Computed values

We ran r2SCAN+rVV10 on the (101) Pb$_5$Te$_7$ surface (C2/m) (remark: perhaps lowered by a distortion) and found that its surface energy per unit area is 0.2 J m-2. When a B vacancy (V$_{B}$) in CaB$_4$O$_7$ (Pmn2$_1$) (crystallographic site 4b, atomic coordinates (0.25, 0.82, 0.02)) is calculated with r2SCAN with HSE06 band edges (remark: further charges may be stable), the (+3/+2) level relative to the valence band maximum is 0.30 eV, the (+3/+2) level's depth below the conduction band minimum is 8.28 eV, the (+2/+1) level relative to the valence band maximum is 0.97 eV, the (+2/+1) level's depth below the conduction band minimum is 7.62 eV, the (+1/-1) level relative to the valence band maximum is 1.78 eV and the (+1/-1) level's depth below the conduction band minimum is 6.81 eV. We ran r2SCAN on Li2CoSnS4 (Pc) and found that its net magnetization is 0.0 μB/atom. We ran LDA on MnCo4InGa2 (Pmmm) and found that its net magnetization is 0.6 μB/atom. When Sc5MgCo4 (P4/mmm) is calculated with r2SCAN, the formation energy E$_f$ of the most favorable swap defect between two different elements is 1.23 eV. We ran r2SCAN on K2Cu3US5 (Cmcm, no. 63) (remark: without LO-TO splitting) and found that its highest optical phonon frequency at Γ is 297 1/cm. When Zr$_2$CuZn$_6$ (P$\bar{3}$m1) is calculated with r2SCAN, the electric field gradient V$_{zz}$ at Zr is 5.05 ×10²¹ V/m², the (V$_{xx}$ − V$_{yy}$)/V$_{zz}$ at the Zr site is 0.00, the absolute value of the nuclear quadrupole coupling constant of zirconium is 21.5 MHz, the highest ν$_{NQR}$(Zr) is 6.45 MHz, the electric field gradient V$_{zz}$ at Cu is 1.38 ×10²¹ V/m² and the (V$_{xx}$ − V$_{yy}$)/V$_{zz}$ at the Cu site is 0.00. We ran r2SCAN on Sc3Cu4Ga4 (Immm) and found that its spectral width of the hyperbolic regime is 0.00 eV and its mean imaginary part of the interband dielectric function from 800 to 2500 nm is 34. We ran r2SCAN+U on Sr$_6$YCr(BO$_3$)$_6$ (R$\bar{3}$) and found that its Sr root mean square displacement (1D RMSD) at 298 K is 0.084 Å, its Y root mean square displacement (1D RMSD) at 298 K is 0.072 Å, its Cr root mean square displacement (1D RMSD) at 298 K is 0.064 Å, its B root mean square displacement (1D RMSD) at 298 K is 0.076 Å and its O root mean square displacement (1D RMSD) at 298 K is 0.090 Å. When V$_3$O$_5$F (Pmn2$_1$) is calculated with HSE06, the calculated E$_{gap}$ is 1.4 eV. When Mg3Hf2ZrPd6 (Immm) is calculated with PET-OMAD-S (machine-learned potential), the lowest optical phonon frequency at Γ (imaginary shown as negative) is 50.49 1/cm. When Lu2FeCo2 (Immm) is calculated with r2SCAN, the average surface energy of the equilibrium crystal shape is 1.64 J m-2, the fraction of the Wulff shape covered by the predominant {hkl} family is 30 %, the equilibrium morphology flatness is 1.13, the elongation of the Wulff shape is 1.05, the sphericity of the Wulff shape is 0.96 and the 5 nm particle formation energy is 0.056 eV per atom.